## Ca3Sb4 (space group Fdd2)
r2SCAN+rVV10 results
plasma frequency: 1.28 eV
v_F,rms: 2.58 ×10⁵ m/s
resistivity–mean free path product (ρλ): 90.1 ×10⁻¹⁶ Ω m²
lowest free-carrier plasma energy: 0.39 eV
largest intraband plasma frequency: 1.78 eV
ρλ along the most favorable axis: 46.0 ×10⁻¹⁶ Ω m²

## ordered TiTa0.5Nb0.5 (space group F-43m)
r²SCAN results
plasma frequency: 5.78 eV
v_F,rms: 4.35 ×10⁵ m/s
resistivity–mean free path product (ρλ): 6.76 ×10⁻¹⁶ Ω m²
charge-current spin polarization P_j: 21 %

## PrGa2Al2 (space group I4/mmm)
r²SCAN results
plasma frequency: 5.49 eV
v_F,rms: 7.37 ×10⁵ m/s
resistivity–mean free path product (ρλ): 12.9 ×10⁻¹⁶ Ω m²
lowest free-carrier plasma energy: 4.96 eV
largest intraband plasma frequency: 6.42 eV
ρλ along the most favorable axis: 9.87 ×10⁻¹⁶ Ω m²

## CaCu (space group P21/m)
r²SCAN results
plasma frequency: 3.71 eV
v_F,rms: 5.09 ×10⁵ m/s
resistivity–mean free path product (ρλ): 19.4 ×10⁻¹⁶ Ω m²
lowest free-carrier plasma energy: 2.97 eV
largest intraband plasma frequency: 4.81 eV
ρλ along the most favorable axis: 12.7 ×10⁻¹⁶ Ω m²

## LaAsTe (space group P4/nmm)
r2SCAN+rVV10 results
plasma frequency: 4.68 eV
v_F,rms: 9.04 ×10⁵ m/s
resistivity–mean free path product (ρλ): 22.4 ×10⁻¹⁶ Ω m²
lowest free-carrier plasma energy: 2.20 eV
largest intraband plasma frequency: 5.51 eV
ρλ along the most favorable axis: 17.3 ×10⁻¹⁶ Ω m²

## Sc3Bi2Te (space group Fddd)
r2SCAN+rVV10 results
plasma frequency: 3.34 eV
v_F,rms: 5.38 ×10⁵ m/s
resistivity–mean free path product (ρλ): 24.6 ×10⁻¹⁶ Ω m²
lowest free-carrier plasma energy: 3.19 eV
largest intraband plasma frequency: 3.50 eV
ρλ along the most favorable axis: 22.3 ×10⁻¹⁶ Ω m²

## Zr3Fe2Cu2P4 (space group P-3m1)
r²SCAN results
plasma frequency: 2.03 eV
v_F,rms: 2.54 ×10⁵ m/s
resistivity–mean free path product (ρλ): 33.5 ×10⁻¹⁶ Ω m²
lowest free-carrier plasma energy: 1.96 eV
largest intraband plasma frequency: 2.15 eV
ρλ along the most favorable axis: 29.0 ×10⁻¹⁶ Ω m²

## Co4AuAl5 (space group P4/mmm)
r²SCAN results
plasma frequency: 3.73 eV
v_F,rms: 5.25 ×10⁵ m/s
resistivity–mean free path product (ρλ): 19.8 ×10⁻¹⁶ Ω m²
lowest free-carrier plasma energy: 3.32 eV
largest intraband plasma frequency: 3.91 eV
ρλ along the most favorable axis: 17.8 ×10⁻¹⁶ Ω m²

## BaInIrO6 (space group P312)
r²SCAN results
plasma frequency: 0.78 eV
v_F,rms: 0.81 ×10⁵ m/s
resistivity–mean free path product (ρλ): 71.6 ×10⁻¹⁶ Ω m²
lowest free-carrier plasma energy: 0.64 eV
largest intraband plasma frequency: 0.85 eV
ρλ along the most favorable axis: 64.8 ×10⁻¹⁶ Ω m²

## Nb3V3Ir2 (space group Pmm2)
r²SCAN results
plasma frequency: 3.88 eV
v_F,rms: 4.00 ×10⁵ m/s
resistivity–mean free path product (ρλ): 13.8 ×10⁻¹⁶ Ω m²
lowest free-carrier plasma energy: 3.75 eV
largest intraband plasma frequency: 4.03 eV
ρλ along the most favorable axis: 13.1 ×10⁻¹⁶ Ω m²

## Pt5Cu2Sn (space group Pbam)
r²SCAN results
plasma frequency: 3.93 eV
v_F,rms: 3.76 ×10⁵ m/s
resistivity–mean free path product (ρλ): 13.6 ×10⁻¹⁶ Ω m²
lowest free-carrier plasma energy: 3.52 eV
largest intraband plasma frequency: 4.34 eV
ρλ along the most favorable axis: 12.9 ×10⁻¹⁶ Ω m²

## Zr5Pt3 (space group P63/mcm)
r²SCAN results
plasma frequency: 2.51 eV
v_F,rms: 2.13 ×10⁵ m/s
resistivity–mean free path product (ρλ): 19.2 ×10⁻¹⁶ Ω m²
lowest free-carrier plasma energy: 1.79 eV
largest intraband plasma frequency: 3.54 eV
ρλ along the most favorable axis: 11.1 ×10⁻¹⁶ Ω m²

## BaAg2AlS4 (space group I222)
r²SCAN results
plasma frequency: 1.95 eV
v_F,rms: 2.75 ×10⁵ m/s
resistivity–mean free path product (ρλ): 40.8 ×10⁻¹⁶ Ω m²
lowest free-carrier plasma energy: 1.87 eV
largest intraband plasma frequency: 2.10 eV
ρλ along the most favorable axis: 34.2 ×10⁻¹⁶ Ω m²

## NbV3W4 (space group P4/mmm)
r²SCAN results
plasma frequency: 7.28 eV
v_F,rms: 6.24 ×10⁵ m/s
resistivity–mean free path product (ρλ): 6.53 ×10⁻¹⁶ Ω m²
lowest free-carrier plasma energy: 7.21 eV
largest intraband plasma frequency: 7.41 eV
ρλ along the most favorable axis: 6.49 ×10⁻¹⁶ Ω m²

## MnCo3 (space group P4/mmm)
r²SCAN results
plasma frequency: 5.82 eV
v_F,rms: 4.63 ×10⁵ m/s
resistivity–mean free path product (ρλ): 9.33 ×10⁻¹⁶ Ω m²
lowest free-carrier plasma energy: 5.73 eV
largest intraband plasma frequency: 6.01 eV
ρλ along the most favorable axis: 8.46 ×10⁻¹⁶ Ω m²

## Gd3Mg2Au3In (space group Amm2)
r²SCAN results
plasma frequency: 2.28 eV
v_F,rms: 2.69 ×10⁵ m/s
resistivity–mean free path product (ρλ): 31.1 ×10⁻¹⁶ Ω m²
lowest free-carrier plasma energy: 1.93 eV
largest intraband plasma frequency: 2.74 eV
ρλ along the most favorable axis: 22.5 ×10⁻¹⁶ Ω m²

## Sm2Te5 (space group Cmcm)
r2SCAN+rVV10 results
plasma frequency: 5.53 eV
v_F,rms: 14.7 ×10⁵ m/s
resistivity–mean free path product (ρλ): 23.9 ×10⁻¹⁶ Ω m²
lowest free-carrier plasma energy: 0.16 eV
largest intraband plasma frequency: 6.84 eV
ρλ along the most favorable axis: 15.7 ×10⁻¹⁶ Ω m²

## CaCu5-type SrCu5
r²SCAN results
plasma frequency: 5.88 eV
v_F,rms: 6.71 ×10⁵ m/s
resistivity–mean free path product (ρλ): 11.0 ×10⁻¹⁶ Ω m²
lowest free-carrier plasma energy: 4.94 eV
largest intraband plasma frequency: 7.42 eV
ρλ along the most favorable axis: 7.29 ×10⁻¹⁶ Ω m²

## InHf4N2S (space group P-6m2)
r²SCAN results
plasma frequency: 4.15 eV
v_F,rms: 5.81 ×10⁵ m/s
resistivity–mean free path product (ρλ): 17.4 ×10⁻¹⁶ Ω m²
lowest free-carrier plasma energy: 2.67 eV
largest intraband plasma frequency: 4.72 eV
ρλ along the most favorable axis: 13.7 ×10⁻¹⁶ Ω m²

## Ca4Pt2AgAu (space group R-3m)
r²SCAN results
plasma frequency: 5.26 eV
v_F,rms: 6.61 ×10⁵ m/s
resistivity–mean free path product (ρλ): 13.3 ×10⁻¹⁶ Ω m²
lowest free-carrier plasma energy: 5.23 eV
largest intraband plasma frequency: 5.32 eV
ρλ along the most favorable axis: 13.2 ×10⁻¹⁶ Ω m²

## Zr2NbAu (space group P4/mmm)
r²SCAN results
plasma frequency: 5.12 eV
v_F,rms: 4.63 ×10⁵ m/s
resistivity–mean free path product (ρλ): 9.07 ×10⁻¹⁶ Ω m²
lowest free-carrier plasma energy: 4.67 eV
largest intraband plasma frequency: 5.33 eV
ρλ along the most favorable axis: 8.32 ×10⁻¹⁶ Ω m²

## Ca6PtAs2 (space group P-62m)
r2SCAN+rVV10 results
plasma frequency: 1.57 eV
v_F,rms: 2.38 ×10⁵ m/s
resistivity–mean free path product (ρλ): 58.5 ×10⁻¹⁶ Ω m²
lowest free-carrier plasma energy: 0.78 eV
largest intraband plasma frequency: 2.48 eV
ρλ along the most favorable axis: 27.8 ×10⁻¹⁶ Ω m²

## Nb5Ir (space group Cmmm)
r²SCAN results
plasma frequency: 5.88 eV
v_F,rms: 5.68 ×10⁵ m/s
resistivity–mean free path product (ρλ): 8.71 ×10⁻¹⁶ Ω m²
lowest free-carrier plasma energy: 5.59 eV
largest intraband plasma frequency: 6.35 eV
ρλ along the most favorable axis: 7.68 ×10⁻¹⁶ Ω m²

## YbMn2Si2 (space group I4/mmm)
r²SCAN results
plasma frequency: 1.88 eV
v_F,rms: 2.04 ×10⁵ m/s
resistivity–mean free path product (ρλ): 29.3 ×10⁻¹⁶ Ω m²
lowest free-carrier plasma energy: 1.84 eV
largest intraband plasma frequency: 1.91 eV
ρλ along the most favorable axis: 28.9 ×10⁻¹⁶ Ω m²

## MgZr2Sn (space group P4/mmm)
r²SCAN results
plasma frequency: 4.62 eV
v_F,rms: 4.63 ×10⁵ m/s
resistivity–mean free path product (ρλ): 11.6 ×10⁻¹⁶ Ω m²
lowest free-carrier plasma energy: 4.03 eV
largest intraband plasma frequency: 4.89 eV
ρλ along the most favorable axis: 11.0 ×10⁻¹⁶ Ω m²

## MoOF2 (space group Immm)
r2SCAN+U+rVV10 results
plasma frequency: 4.05 eV
v_F,rms: 8.88 ×10⁵ m/s
resistivity–mean free path product (ρλ): 26.5 ×10⁻¹⁶ Ω m²
lowest free-carrier plasma energy: 0.02 eV
largest intraband plasma frequency: 7.01 eV
ρλ along the most favorable axis: 8.85 ×10⁻¹⁶ Ω m²

## Mg2InGa (space group Fm-3m)
r²SCAN results
plasma frequency: 7.93 eV
v_F,rms: 12.3 ×10⁵ m/s
resistivity–mean free path product (ρλ): 10.3 ×10⁻¹⁶ Ω m²

## Ca2AgSn (space group P4/mmm)
r²SCAN results
plasma frequency: 3.82 eV
v_F,rms: 5.98 ×10⁵ m/s
resistivity–mean free path product (ρλ): 23.0 ×10⁻¹⁶ Ω m²
lowest free-carrier plasma energy: 2.72 eV
largest intraband plasma frequency: 5.39 eV
ρλ along the most favorable axis: 14.0 ×10⁻¹⁶ Ω m²

## Y2Ir2Sn (space group C2/c)
r²SCAN results
plasma frequency: 2.56 eV
v_F,rms: 2.76 ×10⁵ m/s
resistivity–mean free path product (ρλ): 22.5 ×10⁻¹⁶ Ω m²
lowest free-carrier plasma energy: 2.21 eV
largest intraband plasma frequency: 2.86 eV
ρλ along the most favorable axis: 18.5 ×10⁻¹⁶ Ω m²

## Ra4AmO5 (space group I4)
r²SCAN results
plasma frequency: 0.47 eV
v_F,rms: 1.32 ×10⁵ m/s
resistivity–mean free path product (ρλ): 472 ×10⁻¹⁶ Ω m²
lowest free-carrier plasma energy: 0.29 eV
largest intraband plasma frequency: 0.54 eV
ρλ along the most favorable axis: 360 ×10⁻¹⁶ Ω m²

## Hf2CAs (space group R3m)
r²SCAN results
plasma frequency: 4.15 eV
v_F,rms: 4.77 ×10⁵ m/s
resistivity–mean free path product (ρλ): 14.0 ×10⁻¹⁶ Ω m²
lowest free-carrier plasma energy: 3.11 eV
largest intraband plasma frequency: 4.58 eV
ρλ along the most favorable axis: 11.7 ×10⁻¹⁶ Ω m²

## ZrPd7 (space group Fm-3m)
r²SCAN results
plasma frequency: 4.55 eV
v_F,rms: 4.40 ×10⁵ m/s
resistivity–mean free path product (ρλ): 12.2 ×10⁻¹⁶ Ω m²